Simulation summary

At the r²SCAN level, ZrCuGe [Pnma] shows an electrons per atom (filled shells, Zr 4d) of 3.2, a band centre from the Fermi level (filled shells, Zr 4d) of -2.30 eV, an electrons per atom (filled shells, Cu 3d) of 9.7, a band centre from the Fermi level (filled shells, Cu 3d) of -3.77 eV, an electrons per atom (filled shells, Ge 4s) of 1.4 and a band centre from the Fermi level (filled shells, Ge 4s) of -9.53 eV.
At the GGA-PBEsol level, AuCu [P-3m1] (remark: doubtful) shows a density of states within about 0.4 eV of the Fermi level of 0.318 states/eV per atom.
According to rVV10, a free-standing 2D crystal of Mo3S2Se3Te [Cm] (1-layer) has an energy of formation of -0.54 eV per atom.
According to r²SCAN, NdMnSbO [P4/nmm] (for T = 600 K) has a median speed (heat carriers along the worst direction) of 1.6 km/s and a median lifetime (heat carriers along the worst direction) of 19 ps.
At the HSE06+BSE level, alpha-cristobalite GeO2 [P41212] (+2% uniaxial strain parallel to [100]) shows a binding energy of the lowest direct exciton of 1.015 eV and a refractive index at 589 nm with excitons of 1.737. In the lab, unstrained GeO2 (quartz, P3121) shows a refractive index of 1.735.
According to HSE06 + spin-orbit coupling, holes in TaAs [I41md] has a Seebeck coefficient at 300 K (doping 1e+18 per cm³) of 14 μV/K, a Seebeck coefficient at 300 K (doping 1e+19 per cm³) of 31 μV/K, a Seebeck coefficient at 300 K (doping 1e+20 per cm³) of 68 μV/K and a Seebeck coefficient at 300 K (doping 1e+21 per cm³) of 25 μV/K.
According to r²SCAN, filled skutterudite SrFe4As12 has a states at the Fermi level per eV per atom of its element (Sr 4d) of 0.040, a states at the Fermi level per eV per atom of its element (Fe 3d) of 0.24, a states at the Fermi level per eV per atom of its element (As 4s) of 0.004 and a states at the Fermi level per eV per atom of its element (As 4p) of 0.043.
According to r²SCAN+D4, KN3 [R-3m] has a mean electron mass of 1.05 electron masses.
At the r²SCAN+U level, CaMn4O6 [P21] shows a bulk modulus of 135 GPa.
According to r²SCAN, CaHf2TeO8 [Cmmm] has an energy above hull of 59 meV/atom, a cohesive energy of 6.14 eV/atom, a density of 7.15 g/cm³ and a formation energy with spin-orbit coupling of -2.815 eV/atom.
According to HSE, KEuP4O12 [P21] has a calculated band gap of 3.37 eV.
According to HSE06+D3, C6H4S4 [P-1] (at 3 gigapascals) has a longest distance from S to its first shell of neighbours of 1.740 Å and a change in volume of -17.12 %.
At the r²SCAN+rVV10 level, the tetragonal InGaP2 (100) [zincblende (110)]/tetragonal cadmium tin phosphide (110) interface (remark: not checked against measurements) shows a valence offset (film less substrate) of -0.04 eV and a conduction offset (film less substrate) of 0.51 eV.
According to r²SCAN+rVV10 with HSE06 band edges, a S-site vacancy in Ba3S4I2 [C2/c] (8f position, fractional coordinates 0.2, 0.29, 0.4, with the compound's decomposition products as reservoirs) (remark: further charges may be stable) has a formation energy with Fermi level at valence band top (charge 0) of 0.92 eV.
According to r²SCAN, Ba2Pd8As [Amm2] has a unscreened plasma energy of free electrons of 2.86 eV, a least unscreened plasma energy over polarisations of 1.75 eV, a lowest plasmon of 23.09 eV, a plasmonic quality −ε1/ε2 at 633 nm of 0.04, a sunlight absorbed by an opaque piece of 44 % and a daylight through a 10 nm film of 27 %.
According to r²SCAN+rVV10, a CsNa2As(011) slab [Pmmn] has a surface ionization energy of 2.23 eV.
According to LDA, Y3N2 [R-3m] has a volume of 17.6 Å³ per atom.
According to HSE, a complex of N at the O position and Mg at the Hf position in monoclinic HfO2 [P21/c] has a binding energy (positive if they attract) (Mg_Hf(0) + N_O(+2) → Mg_Hf–N_O(+2)) of 3.39 eV, a binding energy (positive if they attract) (Mg_Hf(-2) + N_O(+2) → Mg_Hf–N_O(0)) of 1.82 eV and a binding energy (positive if they attract) (Mg_Hf(-2) + N_O(-1) → Mg_Hf–N_O(-3)) of -0.75 eV.
At the r²SCAN+rVV10 level, C6H20N2O8P2 [P21/c] shows an energy of formation of -0.85 eV per atom.
According to r²SCAN, Nb4CoGe [P4/mcc] has a net moment of 0.00 μB per atom.
At the GGA-PBEsol level, a neutral Ca-site vacancy (6-fold site) in Ca2Rh3AgO8 [R3m] (supercell of 56 atoms) (remark: doubtful: the moment doesn't fit the electron count, so bands are partly filled on this k-mesh) shows a net spin moment of the cell of 1.071 μB and a largest spin moment on one atom of 0.059 μB.
According to r²SCAN, YAuGa3 [I4mm] has a volume of 19.1 Å³ per atom.
At the r²SCAN level, ScAu4Zn3 [P4/mmm] shows a volume of 16.6 Å³ per atom.
At the r²SCAN level, WNiP [P-62m] shows an interband ε2 (0.5 eV) of 61, an interband ε2 (0.75 eV) of 38, an interband ε2 (1 eV) of 32, an interband ε2 (1.25 eV) of 32, an interband ε2 (1.5 eV) of 28 and an interband ε2 (2 eV) of 16.
According to r²SCAN+rVV10, Cs2Hg3Br8 [Cm] has a field gradient Vzz (Cs) of 5.93 ×10²¹ V/m², a field gradient's asymmetry (Cs) of 0.03, a quadrupole coupling size (Cs) of 0.492 MHz and a highest NQR line (Cs) of 0.105 MHz.
According to r²SCAN+rVV10 with HSE06 band edges, a molybdenum ditelluride/CdPSe3 heterobilayer has an electron barrier from the lower sheet into the upper of 0.149 eV.
At the r²SCAN+rVV10 level, CdS [P42/mnm] (for T = 300 K) shows a frequency below which heat is carried (50%) of 37 cm-1 and a frequency below which heat is carried (90%) of 117 cm-1.
According to r²SCAN, Zr2ZnIn5 [Pbam] has a states at the Fermi level of 0.34 per eV per atom.
According to r²SCAN, CrMnIrSi [F-43m] has an elastic constant (C11) of 288 GPa, an elastic constant (C12) of 157 GPa and an elastic constant (C44) of 127 GPa.
According to r²SCAN, YbRhAl [Pnma] has a nearest neighbours (Rh–Al) of 2.56 Å and a nearest neighbours (Yb–Rh) of 2.91 Å.
According to GGA-PBEsol, CrNi4 [I4/m] has an elastic Debye temperature of 546.9 K.
At the r²SCAN level, Y2Ir3CuAl4 [P-4m2] shows a colour CIELAB (L*) of 78, a colour CIELAB (a*) of 6, a colour CIELAB (b*) of 1 and a colour CIELAB (C*) of 6.